| Formula | Symmetry | Functional | Plasma frequency [eV] | Rms Fermi velocity [×10⁵ m/s] | Resistivity times mean free path [×10⁻¹⁶ Ω m²] | Lowest plasma frequency [eV] | Highest plasma frequency [eV] | Resistivity times mean free path along best axis [×10⁻¹⁶ Ω m²] |
|---|---|---|---|---|---|---|---|---|
| YNi2In3 | No. 63 | r2SCAN | 3.74 | 4.40 | 16.6 | 3.42 | 4.17 | 14.1 |
| Ca2MgPd2 | No. 127 | r2SCAN | 4.54 | 6.61 | 16.4 | 3.74 | 4.90 | 14.0 |
| Zr4Ag5 | No. 139 | r2SCAN | 3.13 | 3.41 | 18.7 | 2.96 | 3.22 | 18.3 |
| Ti3Zn4Ga2 | C2/m | r2SCAN | 3.13 | 3.45 | 18.7 | 2.16 | 4.32 | 11.1 |
| Y3CrAl3Si2 | P-62m | r2SCAN | 2.21 | 3.68 | 39.7 | 1.25 | 3.38 | 17.9 |
| Sc2ZnSe | Cmcm | r2SCAN | 3.21 | 3.47 | 18.4 | 2.80 | 3.42 | 16.2 |
| LaRh4Sn6 | No. 121 | r2SCAN | 2.82 | 4.45 | 28.5 | 1.88 | 3.19 | 23.0 |
| NbPd2Pt | No. 139 | r2SCAN | 4.83 | 5.26 | 12.0 | 3.84 | 5.25 | 10.1 |
| Sc6Fe2Ge | No. 71 | r2SCAN | 1.51 | 1.57 | 38.2 | 1.12 | 1.82 | 27.3 |
| Y6Si2AsTe3 | No. 12 | r²SCAN+rVV10 | 2.95 | 6.69 | 38.9 | 2.46 | 3.30 | 32.4 |
| Sc2MgCo2 | No. 83 | r2SCAN | 3.05 | 4.17 | 26.1 | 2.95 | 3.10 | 25.6 |
| CaLaPt10Sb2 | No. 148 | r2SCAN | 2.50 | 2.56 | 22.6 | 2.31 | 2.86 | 18.3 |
| Ag2CuSb | No. 123 | r2SCAN | 7.25 | 11.4 | 10.9 | 7.07 | 7.33 | 10.6 |
| Ca2Zn2Ga | No. 12 | r2SCAN | 3.79 | 4.87 | 17.8 | 2.67 | 4.80 | 11.4 |
| Ti2IrB2 | No. 127 | r2SCAN | 4.29 | 4.31 | 12.1 | 3.03 | 6.07 | 6.40 |
| NaLiCrCl6 | No. 149 | r²SCAN+U | 0.92 | 1.09 | 68.9 | 0.67 | 1.28 | 42.1 |